Simulation summary

With r2SCAN with HSE06 band edges, we obtain for the H interstitial in Ca$_2$TiSnSi$_2$O$_{10}$ (space group P$\bar{1}$) (growth conditions most conducive to defect formation) (remark: further charges may be stable) a charge-state +1 formation energy (E$_F$ at the VB maximum) of -2.44 eV, a charge-state 0 formation energy (E$_F$ at the VB maximum) of 1.27 eV and a charge-state -1 formation energy (E$_F$ at the VB maximum) of 6.85 eV.
With r2SCAN+rVV10 with HSE06 band edges, we obtain for a Cr substitutional on In in Ba$_3$In$_2$P$_4$ (space group C2/c) (growth conditions most conducive to defect formation) a charge-state +3 formation energy (E$_F$ at the VB maximum) of 0.58 eV, a charge-state +2 formation energy (E$_F$ at the VB maximum) of 0.23 eV, a charge-state +1 formation energy (E$_F$ at the VB maximum) of 0.16 eV, a charge-state 0 formation energy (E$_F$ at the VB maximum) of 0.83 eV, a charge-state -1 formation energy (E$_F$ at the VB maximum) of 1.79 eV and a charge-state -2 formation energy (E$_F$ at the VB maximum) of 3.10 eV.
Calculations on Si on Ge's site in rutile GeO2 (space group P42/mnm) (in the growth that favours it most) with r2SCAN with HSE06 band edges yield a charge-state +1 formation energy (E$_F$ at the VB maximum) of 0.40 eV and a charge-state 0 formation energy (E$_F$ at the VB maximum) of 0.61 eV.
With r2SCAN with HSE06 band edges, we obtain for a Zn-on-vanadium antisite defect in Zn$_2$VN$_3$ (space group Cmc2$_1$) (equilibrated with the crystal's decomposition phases) a charge-state +3 formation energy (E$_F$ at the VB maximum) of 1.19 eV, a charge-state +2 formation energy (E$_F$ at the VB maximum) of 1.77 eV, a charge-state +1 formation energy (E$_F$ at the VB maximum) of 2.77 eV, a charge-state 0 formation energy (E$_F$ at the VB maximum) of 4.31 eV, a charge-state -2 formation energy (E$_F$ at the VB maximum) of 6.44 eV and a charge-state -3 formation energy (E$_F$ at the VB maximum) of 8.40 eV.
Calculations on Li on Sr's site in Sr2MgBiSb (space group Cmc21) (site 4a at 0 0.03 0, in the growth that favours it most) with r2SCAN+rVV10 with HSE06 band edges yield a charge-state 0 formation energy (E$_F$ at the VB maximum) of 1.31 eV and a charge-state -1 formation energy (E$_F$ at the VB maximum) of 1.33 eV.
Calculations on F on Se's site in In2TeSe4 (space group I4/m) (in the growth that favours it most) with r2SCAN+rVV10 with HSE06 band edges yield a charge-state +1 formation energy (E$_F$ at the VB maximum) of 0.22 eV and a charge-state -1 formation energy (E$_F$ at the VB maximum) of 2.64 eV.
Calculations on a missing vanadium atom in V$_2$O$_5$ (vanadium pentoxide) (space group C2/m) (equilibrated with the crystal's decomposition phases) with r2SCAN+rVV10 with HSE06 band edges (remark: further charges may be stable) yield a charge-state +1 formation energy (E$_F$ at the VB maximum) of 4.37 eV, a charge-state 0 formation energy (E$_F$ at the VB maximum) of 5.51 eV, a charge-state -1 formation energy (E$_F$ at the VB maximum) of 6.62 eV, a charge-state -2 formation energy (E$_F$ at the VB maximum) of 9.14 eV, a charge-state -3 formation energy (E$_F$ at the VB maximum) of 12.33 eV and a charge-state -4 formation energy (E$_F$ at the VB maximum) of 15.83 eV.
Calculations on F on S's site in 1T-HfS2 (space group P-3m1) (in the growth that favours it most) with r2SCAN+rVV10 with HSE06 band edges (remark: further charges may be stable) yield a charge-state 0 formation energy (E$_F$ at the VB maximum) of 1.10 eV.
With r2SCAN with HSE06 band edges, we obtain for Cu on Sn's site in BaCu2SnS4 (space group P3121) (in the growth that favours it most) a charge-state -2 formation energy (E$_F$ at the VB maximum) of 2.68 eV and a charge-state -3 formation energy (E$_F$ at the VB maximum) of 4.58 eV.
With r2SCAN with HSE06 band edges, we obtain for Zr on Y's site in M'-YTaO4 (space group P2/c) (in the growth that favours it most) a charge-state +1 formation energy (E$_F$ at the VB maximum) of -3.93 eV, a charge-state 0 formation energy (E$_F$ at the VB maximum) of 0.84 eV and a charge-state -1 formation energy (E$_F$ at the VB maximum) of 6.41 eV.
With r2SCAN with HSE06 band edges, we obtain for Ge vacancy in TiGeO4 (space group P21/c) (in the growth that favours it most) (remark: further charges may be stable) a charge-state +2 formation energy (E$_F$ at the VB maximum) of 5.90 eV, a charge-state +1 formation energy (E$_F$ at the VB maximum) of 5.54 eV, a charge-state 0 formation energy (E$_F$ at the VB maximum) of 6.53 eV, a charge-state -1 formation energy (E$_F$ at the VB maximum) of 7.48 eV, a charge-state -2 formation energy (E$_F$ at the VB maximum) of 8.83 eV and a charge-state -4 formation energy (E$_F$ at the VB maximum) of 10.37 eV.
With r2SCAN+rVV10 with HSE06 band edges, we obtain for a missing Si atom in Nb$_2$SiTe$_4$ (space group P2$_1$/c) (growth conditions most conducive to defect formation) (remark: further charges may be stable) a charge-state -1 formation energy (E$_F$ at the VB maximum) of 1.28 eV and a charge-state -2 formation energy (E$_F$ at the VB maximum) of 1.65 eV.